Simulation summary

CsTlTiCl₆ (P3m1, #156) was studied in DFT (PBEsol), where its unit cell volume (9 atoms) equals 250.0 Å³ and its volume per atom equals 27.78 Å³.
Within r2SCAN meta-GGA, YTi6Rh3 (P4/nmm) is found to have a unit cell volume of 686.0 Å³ and a number of formula units Z of 4.
Within HSE06 hybrid DFT, KMo₂Br₇ (Fmm2, #42) is found to have a unit cell volume of 1252 Å³ and a number of formula units Z of 4.
Mn₃Sn (Pm3̄m, #221) was studied in r2SCAN meta-GGA (remark: not the ground state), where its unit cell volume (4 atoms) equals 66.54 Å³.
Na₂B₈O₁₃ (P2₁/c, #14) was studied in optB88-vdW, where its unit cell volume equals 957.7 Å³, its number of formula units Z equals 4 and its volume per atom equals 10.41 Å³.
SrIn2P2 (R-3m) was studied in DFT (PBEsol), where its unit cell volume (hexagonal axes) equals 385.9 Å³ and its number of atoms in the cell equals 15.
CuPt-ordered Ga₂SbAs was studied in DFT-LDA, where its unit cell volume (hexagonal axes) equals 303.3 Å³ and its number of formula units Z equals 3.
Within DFT (PBEsol), hexagonal CdTe is found to have a unit cell volume (4 atoms) of 136.7 Å³ and a volume per atom of 34.18 Å³.